Task: estimate the r²SCAN result for Cd3Ru on a ZrO2 substrate (remark: a learned potential made the glass; this method failed a lab check: effective work function on HfO₂).
Answer: effective work function 3.83 eV

Q: What does r2SCAN+rVV10 give for Cd2SeS [No. 122]?
A: The vibrational free energy (50 K) is 26 meV/atom, the vibrational free energy (100 K) is 20 meV/atom, the vibrational free energy (200 K) is -5 meV/atom, the vibrational free energy (298 K) is -41 meV/atom, the vibrational free energy (600 K) is -195 meV/atom and the vibrational free energy (1000 K) is -458 meV/atom.

Task: estimate the HSE06 + SOC result for Ba2HfS4 [No. 139].
Answer: undoped Seebeck coefficient (a, 900 K) -811 μV/K and undoped Seebeck coefficient (c, 900 K) 1187 μV/K

Q: What does r²SCAN give for Ba2Cu4SnSb3 [P-4m2]?
A: The reflectance (450 nm) is 45 %, the reflectance (550 nm) is 39 %, the reflectance (633 nm) is 36 % and the reflectance (650 nm) is 36 %.

Task: estimate the r2SCAN+rVV10 result for NaB3H8 [Pmn21].
Answer: highest phonon frequency 2560 cm-1, highest longitudinal phonon frequency at gamma 2559 cm-1, mean phonon frequency 1072 cm-1, Debye temperature of the mean phonon frequency 2056 K, widest phonon gap 735 cm-1 and zero point energy 199.3 meV/atom

Task: estimate the GGA-PBEsol result for the (100) surface of Y2CuSe [Cmcm] (7.7 Å film).
Answer: surface energy 1.31 J/m²

Task: estimate the r²SCAN result for SrMg2PtSi [I4mm].
Answer: unscreened plasma energy of free electrons 4.53 eV, least unscreened plasma energy over polarisations 3.31 eV, lowest plasmon 11.41 eV, plasmonic quality −ε1/ε2 at 633 nm 0.11, sunlight absorbed by an opaque piece 44 % and daylight through a 10 nm film 27 %

Q: What does DFT-LDA give for Zr3Bi2Sb [No. 63]?
A: The density of states within about 0.4 eV of the Fermi level is 0.657 states/eV per atom.